Computed values

When Ni5SbAs (P4/mmm) is calculated with r2SCAN meta-GGA, the total spin moment M_spin with spin–orbit coupling (SOC) is 0.00 μB per formula unit.